Computed values

non-crystalline B65N35 (2.160 g/cm3) by DFT-r2SCAN (remark: a learned potential made the glass) => static dielectric constant 9.029
NpBa2Se4 (space group Pbam) by r2SCAN+rVV10 => EFG tensor eigenvalue V_zz for Ba -6.98 ×10²¹ V/m², quadrupole asymmetry parameter for barium 0.50, modulus of the barium nuclear quadrupole coupling e²Qq/h 39.8 MHz, maximum barium nuclear quadrupole resonance (NQR) frequency 20.7 MHz
Ca2ZnWO6 (space group I4/m) by DFT-r2SCAN => enthalpy of formation -2.7 eV atom⁻¹
Pt2BaS3 (space group P4_12_12), temperature: 300 by Boltzmann equation in the hybrid HSE06 => average κ_L at 300 K (HSE06, BTE) 1.19 W/mK, phonon thermal conductivity κ_ph in the direction where it is lowest, from the Boltzmann equation with HSE06 at 300 K 0.98 W/mK, anisotropy factor κ_lat(max)/κ_lat(min) at T = 300 K from the BTE with the HSE06 hybrid functional 1.31, mode-averaged relative phonon linewidth ⟨Γ/ω⟩ (HSE06 + BTE, 300 K) 3.82 %, ratio of coherences' conductivity κ_C to total lattice thermal conductivity at 300 K (Boltzmann equation, HSE06) 23.21 %
V3Si5C8 (space group P3m1) by PBEsol+DMFT => max. long-lived d moment (PM state) 0.346 Bohr magnetons, largest instantaneous d-shell moment m_inst 1.715 Bohr magnetons, m*/m_band 1.241
C6H8CdN10S2 (space group P2_1/c) by r2SCAN+rVV10 => shear elastic modulus 8.2 GPa, tensile modulus 21.5 GPa, Poisson ratio 0.31, ρ_calc 2.14 g/cm³, bulk modulus 17.1 GPa, universal elastic anisotropy index 1.6
In5Ag (space group I4/mcm), at 3 GPa by HSE12 => cell volume per atom 24 Å³/atom
NiAcO3 (space group Pm-3m) by r2SCAN+U => compression modulus 180 GPa